DFT results

crystal & symmetry & method & remark & result \\
\hline
orthorhombic ordered Hg$_{0.5}$Cd$_{0.5}$Te & Pmn2$_{1}$ & HSE06 + SOC & - & undoped conductivity over relaxation time (a, 300 K) 0.00014 ×10¹⁸ per Ω m s; undoped conductivity over relaxation time (a, 600 K) 0.033 ×10¹⁸ per Ω m s; undoped conductivity over relaxation time (a, 900 K) 0.25 ×10¹⁸ per Ω m s; undoped conductivity over relaxation time (b, 300 K) 0.00012 ×10¹⁸ per Ω m s; undoped conductivity over relaxation time (b, 600 K) 0.029 ×10¹⁸ per Ω m s; undoped conductivity over relaxation time (b, 900 K) 0.22 ×10¹⁸ per Ω m s \\
tetragonal SrGaAlTe$_{4}$ & P4/nbm & r²SCAN + SOC & The undoped crystal's own electrons and holes change the coefficient by 10 μV/K or more up to 10¹⁸ per cm³ at 900 K, and the second set's often at heavier doping and lower temperature too. Those values hang on the gap, and on giving electrons and holes the same relaxation time. r2SCAN usually makes a gap too narrow. HSE06 gives these bands a gap of 1.33 eV & undoped conductivity over relaxation time (600 K) 0.00021 ×10¹⁸ per Ω m s; undoped conductivity over relaxation time (900 K) 0.011 ×10¹⁸ per Ω m s \\
monoclinic Rb$_{2}$Te$_{5}$ & C2/m & HSE06 + SOC & - & undoped conductivity over relaxation time (600 K) 0.0055 ×10¹⁸ per Ω m s; undoped conductivity over relaxation time (900 K) 0.13 ×10¹⁸ per Ω m s \\
BaSb3 & C2/m & r²SCAN + SOC & The undoped crystal's own electrons and holes change the coefficient by 10 μV/K or more up to 10²⁰ per cm³ at 300 K, up to 10²⁰ at 600 K and up to 10²¹ at 900 K, and the second set's often at heavier doping and lower temperature too. Those values, of which some even have their sign reversed, hang on the overlap, and on giving electrons and holes the same relaxation time. r2SCAN can close a real gap. HSE06 gives these bands no gap & undoped conductivity over relaxation time (best conducting, 300 K) 96 ×10¹⁸ per Ω m s; undoped conductivity over relaxation time (best conducting, 600 K) 97 ×10¹⁸ per Ω m s; undoped conductivity over relaxation time (best conducting, 900 K) 100 ×10¹⁸ per Ω m s; undoped conductivity over relaxation time (second, 300 K) 42 ×10¹⁸ per Ω m s; undoped conductivity over relaxation time (second, 600 K) 44 ×10¹⁸ per Ω m s; undoped conductivity over relaxation time (second, 900 K) 46 ×10¹⁸ per Ω m s \\
WAlB & Cmcm & r²SCAN + SOC & The undoped crystal's own electrons and holes change the coefficient by 10 μV/K or more up to 10²¹ per cm³ at 300 K, up to 10²¹ at 600 K and up to 10²¹ at 900 K, and the second set's often at heavier doping and lower temperature too. Those values, of which some even have their sign reversed, hang on the overlap, and on giving electrons and holes the same relaxation time. r2SCAN can close a real gap. HSE06 gives these bands no gap & undoped conductivity over relaxation time (c, 300 K) 190 ×10¹⁸ per Ω m s; undoped conductivity over relaxation time (c, 600 K) 200 ×10¹⁸ per Ω m s; undoped conductivity over relaxation time (c, 900 K) 200 ×10¹⁸ per Ω m s \\
Hg1 Rb2 Sn1 Te4 & I$\bar{4}$2m & HSE06 + SOC & - & undoped conductivity over relaxation time (a, 600 K) 0.00023 ×10¹⁸ per Ω m s; undoped conductivity over relaxation time (a, 900 K) 0.011 ×10¹⁸ per Ω m s; undoped conductivity over relaxation time (c, 600 K) 0.00027 ×10¹⁸ per Ω m s; undoped conductivity over relaxation time (c, 900 K) 0.013 ×10¹⁸ per Ω m s \\
AgGa3As2Se2 & P-4m2 & HSE06 + SOC & - & undoped conductivity over relaxation time (600 K) 0.00063 ×10¹⁸ per Ω m s; undoped conductivity over relaxation time (900 K) 0.022 ×10¹⁸ per Ω m s \\
monoclinic PtGeSeS$_{2}$ & C2/m & HSE06 + SOC & - & undoped conductivity over relaxation time (best conducting, 900 K) 0.00011 ×10¹⁸ per Ω m s; undoped conductivity over relaxation time (second, 900 K) 0.00010 ×10¹⁸ per Ω m s; undoped conductivity over relaxation time (third, 900 K) 6.7e-05 ×10¹⁸ per Ω m s \\
rhombohedral Ba$_{3}$Bi$_{2}$Te$_{2}$S$_{4}$ & R-3m & r²SCAN + SOC & The undoped crystal's own electrons and holes change the coefficient by 10 μV/K or more up to 10¹⁸ per cm³ at 300 K, up to 10¹⁹ at 600 K and up to 10²⁰ at 900 K, and the second set's often at heavier doping and lower temperature too. Those values, of which some even have their sign reversed, hang on the gap, and on giving electrons and holes the same relaxation time. r2SCAN usually makes a gap too narrow. HSE06 gives these bands a gap of 0.33 eV & undoped conductivity over relaxation time (a, 300 K) 0.032 ×10¹⁸ per Ω m s; undoped conductivity over relaxation time (a, 600 K) 0.52 ×10¹⁸ per Ω m s; undoped conductivity over relaxation time (a, 900 K) 1.5 ×10¹⁸ per Ω m s \\
triclinic ZnGa$_{2}$Te$_{3}$Se & P1 & r²SCAN + SOC & - & undoped conductivity over relaxation time (best conducting, 600 K) 3.6e-05 ×10¹⁸ per Ω m s; undoped conductivity over relaxation time (best conducting, 900 K) 0.0036 ×10¹⁸ per Ω m s; undoped conductivity over relaxation time (second, 600 K) 3e-05 ×10¹⁸ per Ω m s; undoped conductivity over relaxation time (second, 900 K) 0.0030 ×10¹⁸ per Ω m s; undoped conductivity over relaxation time (third, 600 K) 1.2e-05 ×10¹⁸ per Ω m s; undoped conductivity over relaxation time (third, 900 K) 0.0014 ×10¹⁸ per Ω m s \\
orthorhombic ScIrSi & Pnma & r²SCAN + SOC & The undoped crystal's own electrons and holes change the coefficient by 10 μV/K or more up to 10²¹ per cm³ at 300 K, up to 10²¹ at 600 K and up to 10²¹ at 900 K, and the second set's often at heavier doping and lower temperature too. Those values, of which some even have their sign reversed, hang on the overlap, and on giving electrons and holes the same relaxation time. HSE06 gives these bands no gap & undoped conductivity over relaxation time (a, 300 K) 38 ×10¹⁸ per Ω m s; undoped conductivity over relaxation time (a, 600 K) 40 ×10¹⁸ per Ω m s; undoped conductivity over relaxation time (a, 900 K) 43 ×10¹⁸ per Ω m s; undoped conductivity over relaxation time (b, 300 K) 73 ×10¹⁸ per Ω m s; undoped conductivity over relaxation time (b, 600 K) 76 ×10¹⁸ per Ω m s; undoped conductivity over relaxation time (b, 900 K) 81 ×10¹⁸ per Ω m s \\
monoclinic InSeF & C2/m & r²SCAN + SOC & - & undoped conductivity over relaxation time (900 K) 0.0013 ×10¹⁸ per Ω m s \\
marcasite RuP$_{2}$ & - & r²SCAN + SOC & The undoped crystal's own electrons and holes change the coefficient by 10 μV/K or more up to 10¹⁸ per cm³ at 600 K and up to 10¹⁹ at 900 K, and the second set's often at heavier doping and lower temperature too. Those values hang on the gap, and on giving electrons and holes the same relaxation time. r2SCAN usually makes a gap too narrow. HSE06 gives these bands a gap of 1.05 eV & undoped conductivity over relaxation time (a, 300 K) 2.4e-05 ×10¹⁸ per Ω m s; undoped conductivity over relaxation time (a, 600 K) 0.030 ×10¹⁸ per Ω m s; undoped conductivity over relaxation time (a, 900 K) 0.42 ×10¹⁸ per Ω m s; undoped conductivity over relaxation time (b, 300 K) 1.9e-05 ×10¹⁸ per Ω m s; undoped conductivity over relaxation time (b, 600 K) 0.025 ×10¹⁸ per Ω m s; undoped conductivity over relaxation time (b, 900 K) 0.35 ×10¹⁸ per Ω m s \\
PtGeS & Pca21 & r²SCAN + SOC & The undoped crystal's own electrons and holes change the coefficient by 10 μV/K or more up to 10¹⁸ per cm³ at 900 K, and the second set's often at heavier doping and lower temperature too. Those values hang on the gap, and on giving electrons and holes the same relaxation time. r2SCAN usually makes a gap too narrow. HSE06 gives these bands a gap of 1.39 eV & undoped conductivity over relaxation time (a, 600 K) 0.00035 ×10¹⁸ per Ω m s; undoped conductivity over relaxation time (a, 900 K) 0.021 ×10¹⁸ per Ω m s; undoped conductivity over relaxation time (b, 600 K) 0.00033 ×10¹⁸ per Ω m s; undoped conductivity over relaxation time (b, 900 K) 0.020 ×10¹⁸ per Ω m s; undoped conductivity over relaxation time (c, 600 K) 0.00039 ×10¹⁸ per Ω m s; undoped conductivity over relaxation time (c, 900 K) 0.024 ×10¹⁸ per Ω m s \\
rhombohedral HfNb$_{3}$O$_{6}$ & R-3 & r²SCAN + SOC & The undoped crystal's own electrons and holes change the coefficient by 10 μV/K or more up to 10¹⁸ per cm³ at 900 K, and the second set's often at heavier doping and lower temperature too. Those values hang on the gap, and on giving electrons and holes the same relaxation time. r2SCAN usually makes a gap too narrow. HSE06 gives these bands a gap of 2.00 eV & undoped conductivity over relaxation time (900 K) 0.0037 ×10¹⁸ per Ω m s \\
In2TeSe2 & I41md & r²SCAN + SOC & - & undoped conductivity over relaxation time (900 K) 0.00017 ×10¹⁸ per Ω m s \\
Sr2NbO3N & Cmcm & HSE06 + SOC & - & undoped conductivity over relaxation time (900 K) 0.0010 ×10¹⁸ per Ω m s \\
tetragonal Ag$_{2}$CuAsS$_{4}$ & I-4 & HSE06 + SOC & - & undoped conductivity over relaxation time (900 K) 0.0020 ×10¹⁸ per Ω m s \\
AgAuTeSe3 & P21/m & HSE06 + SOC & - & undoped conductivity over relaxation time (best conducting, 300 K) 0.0066 ×10¹⁸ per Ω m s; undoped conductivity over relaxation time (best conducting, 600 K) 0.28 ×10¹⁸ per Ω m s; undoped conductivity over relaxation time (best conducting, 900 K) 1.3 ×10¹⁸ per Ω m s; undoped conductivity over relaxation time (second, 300 K) 0.0055 ×10¹⁸ per Ω m s; undoped conductivity over relaxation time (second, 600 K) 0.23 ×10¹⁸ per Ω m s; undoped conductivity over relaxation time (second, 900 K) 1.1 ×10¹⁸ per Ω m s \\
monoclinic Zn$_{2}$Sn$_{2}$Sb$_{3}$As & C2 & r²SCAN + SOC & The undoped crystal's own electrons and holes change the coefficient by 10 μV/K or more up to 10¹⁸ per cm³ at 300 K, up to 10¹⁹ at 600 K and up to 10²⁰ at 900 K, and the second set's often at heavier doping and lower temperature too. Those values, of which some even have their sign reversed, hang on the gap, and on giving electrons and holes the same relaxation time. r2SCAN usually makes a gap too narrow. HSE06 gives these bands a gap of 0.35 eV & undoped conductivity over relaxation time (best conducting, 300 K) 0.26 ×10¹⁸ per Ω m s; undoped conductivity over relaxation time (best conducting, 600 K) 1.4 ×10¹⁸ per Ω m s; undoped conductivity over relaxation time (best conducting, 900 K) 3.5 ×10¹⁸ per Ω m s; undoped conductivity over relaxation time (second, 900 K) 2.8 ×10¹⁸ per Ω m s \\
cubic Cs$_{2}$SnI$_{6}$ & Fm-3m & HSE06 + SOC & - & undoped conductivity over relaxation time (600 K) 0.0090 ×10¹⁸ per Ω m s; undoped conductivity over relaxation time (900 K) 0.13 ×10¹⁸ per Ω m s \\
Ag2GeO3 & P212121 & HSE06 + SOC & - & undoped conductivity over relaxation time (900 K) 0.0032 ×10¹⁸ per Ω m s \\
AuInTe2 & I-42m & r²SCAN + SOC & - & undoped conductivity over relaxation time (a, 900 K) 0.0027 ×10¹⁸ per Ω m s; undoped conductivity over relaxation time (c, 900 K) 0.0021 ×10¹⁸ per Ω m s \\
BaAsSe2 & C2 & r²SCAN + SOC & - & undoped conductivity over relaxation time (best conducting, 900 K) 0.0029 ×10¹⁸ per Ω m s; undoped conductivity over relaxation time (second, 900 K) 0.0020 ×10¹⁸ per Ω m s; undoped conductivity over relaxation time (third, 900 K) 0.00061 ×10¹⁸ per Ω m s \\
orthorhombic AgNbS$_{3}$ & Cmcm & r²SCAN + SOC & The undoped crystal's own electrons and holes change the coefficient by 10 μV/K or more up to 10¹⁹ per cm³ at 300 K, up to 10²⁰ at 600 K and up to 10²⁰ at 900 K, and the second set's often at heavier doping and lower temperature too. Those values hang on the overlap, and on giving electrons and holes the same relaxation time. r2SCAN can close a real gap. HSE06 gives these bands a gap of 0.29 eV & undoped conductivity over relaxation time (300 K) 3.3 ×10¹⁸ per Ω m s; undoped conductivity over relaxation time (600 K) 5.2 ×10¹⁸ per Ω m s; undoped conductivity over relaxation time (900 K) 7.8 ×10¹⁸ per Ω m s \\
hexagonal YAuSn & P6$_{3}$mc & r²SCAN + SOC & The undoped crystal's own electrons and holes change the coefficient by 10 μV/K or more up to 10²⁰ per cm³ at 300 K, up to 10²⁰ at 600 K and up to 10²⁰ at 900 K, and the second set's often at heavier doping and lower temperature too. Those values, of which some even have their sign reversed, hang on the overlap, and on giving electrons and holes the same relaxation time. r2SCAN can close a real gap. HSE06 gives these bands no gap & undoped conductivity over relaxation time (a, 300 K) 55 ×10¹⁸ per Ω m s; undoped conductivity over relaxation time (a, 600 K) 58 ×10¹⁸ per Ω m s; undoped conductivity over relaxation time (a, 900 K) 62 ×10¹⁸ per Ω m s; undoped conductivity over relaxation time (c, 300 K) 19 ×10¹⁸ per Ω m s; undoped conductivity over relaxation time (c, 600 K) 21 ×10¹⁸ per Ω m s; undoped conductivity over relaxation time (c, 900 K) 24 ×10¹⁸ per Ω m s \\
rhombohedral ZnInPS & R3m & r²SCAN + SOC & - & undoped conductivity over relaxation time (600 K) 2.7e-05 ×10¹⁸ per Ω m s; undoped conductivity over relaxation time (900 K) 0.0027 ×10¹⁸ per Ω m s \\
4H-ZnSe & - & r²SCAN + SOC & - & undoped conductivity over relaxation time (900 K) 7.2e-05 ×10¹⁸ per Ω m s \\
CuPt-ordered Ga$_{0.5}$Al$_{0.5}$As & - & HSE06 + SOC & - & undoped conductivity over relaxation time (900 K) 0.00019 ×10¹⁸ per Ω m s \\
monoclinic Re$_{2}$SbO$_{6}$ & C2/c & r²SCAN + SOC & The undoped crystal's own electrons and holes change the coefficient by 10 μV/K or more up to 10²¹ per cm³ at 300 K, up to 10²¹ at 600 K and up to 10²¹ at 900 K, and the second set's often at heavier doping and lower temperature too. Those values, of which some even have their sign reversed, hang on the overlap, and on giving electrons and holes the same relaxation time. r2SCAN can close a real gap. HSE06 gives these bands no gap & undoped conductivity over relaxation time (300 K) 100 ×10¹⁸ per Ω m s; undoped conductivity over relaxation time (600 K) 99 ×10¹⁸ per Ω m s; undoped conductivity over relaxation time (900 K) 92 ×10¹⁸ per Ω m s \\
orthorhombic TaNiB$_{2}$ & Pnma & r²SCAN + SOC & The undoped crystal's own electrons and holes change the coefficient by 10 μV/K or more up to 10²¹ per cm³ at 300 K, up to 10²¹ at 600 K and up to 10²¹ at 900 K, and the second set's often at heavier doping and lower temperature too. Those values hang on the overlap, and on giving electrons and holes the same relaxation time. r2SCAN can close a real gap. HSE06 gives these bands no gap & undoped conductivity over relaxation time (300 K) 180 ×10¹⁸ per Ω m s; undoped conductivity over relaxation time (600 K) 180 ×10¹⁸ per Ω m s; undoped conductivity over relaxation time (900 K) 190 ×10¹⁸ per Ω m s \\
tetragonal CuHg$_{2}$AlS$_{4}$ & I-4 & r²SCAN + SOC & The undoped crystal's own electrons and holes change the coefficient by 10 μV/K or more up to 10¹⁹ per cm³ at 600 K and up to 10²⁰ at 900 K, and the second set's often at heavier doping and lower temperature too. Those values, of which some even have their sign reversed, hang on the gap, and on giving electrons and holes the same relaxation time. r2SCAN usually makes a gap too narrow. HSE06 gives these bands a gap of 1.33 eV & undoped conductivity over relaxation time (300 K) 0.00018 ×10¹⁸ per Ω m s; undoped conductivity over relaxation time (600 K) 0.061 ×10¹⁸ per Ω m s; undoped conductivity over relaxation time (900 K) 0.52 ×10¹⁸ per Ω m s \\